Simulation summary

formula; symmetry; theory; result
GaInN4SnZn; Pm, no. 6; optB86b-vdW; unit cell volume (Z = 1) 109.4 Å³
In4SSb4Zn; R3m, no. 160; PBEsol; "unit-cell volume (hexagonal axes, Z = 3) 954.5 Å³; volume per atom 31.82 Å³"
Ni2Re; Cmcm, no. 63; mBEEF; "conventional cell volume 137.7 Å³; number of formula units Z 4; volume per atom 11.48 Å³"
Al2Ir2La; I4/mmm, no. 139; SevenNet-l3i5 (machine-learned potential); "unit cell volume 192.1 Å³; number of atoms in the cell 10"
CSiTa2; Immm, no. 71; PBEsol; cell volume (8 atoms) 114.5 Å³
SrRuTeO6; P312; PBEsol; "unit cell volume 126.7 Å³; number of formula units Z 1"
MgO8Zn7; P3m1, no. 156; PBE; "unit cell volume 198.1 Å³; number of formula units Z 1; volume per atom 12.38 Å³"
bixbyite Al2O3; Ia-3, no. 206; HSE06; "volume of the unit cell 699.2 Å³; number of formula units Z 16"